Simulation summary

With PBEsol+DMFT, we obtain for Ti2SnC MAX phase (P63/mmc) an electronic specific heat coefficient of 5.200 mJ/(mol K²).

Calculations on tetragonal YPd6Sn (P4/mmm) with DFT-r2SCAN yield a distance to the convex hull of 4 meV/atom, a cohesive energy of the solid of 4.69 eV per atom, a Fermi-level density of states of 0.21 per eV per atom, an unrenormalized Sommerfeld coefficient γ0 of 4.00 mJ/(mol K²), a crystal density of 10.58 g/cm³ and a ΔHf (incl. SOC) of -0.682 eV per atom.